DFT results

- Ra2CoO3 [Immm]: r2SCAN+rVV10, with HSE06's ε∞ highest vibration at Γ, with the longitudinal shift 643 cm⁻¹, total width of the hyperbolic ranges 415 cm⁻¹